compound	space group	system	method	remark	specific surface energy [J m-2]
Th2CBr2	R-3m	(0001) surface	r²SCAN+rVV10	-	0.13
FeN	F-43m	(331) surface	DFT (r2SCAN)	may be polar	1.75
Hf₂Ir₂Rh₅Sb₇Ta₄	P1	(100)-oriented surface	DFT (r2SCAN)	may be polar	1.80
AgCu₅Pt₄	P4/mmm	(101)-oriented surface, thickness t = 10.8 Å	PET-MAD-S 1.6 (machine-learned potential)	-	1.85
nickel oxyhydroxide	Cm	(100)-oriented surface	r²SCAN+U	-	0.50
C₈O₁₅S	R3	(022̄1)-oriented surface	r²SCAN+rVV10	-	0.10
CuS₂ScSeSn	Cmcm	(010)-oriented surface, Sn-terminated, with 2 S beneath	DFT (r2SCAN)	-	0.22
PdAgSn2	P-3m1	(11-20) surface, 10.4 Å film	mBEEF	doubtful: it includes the strain energy of another functional's geometry	0.82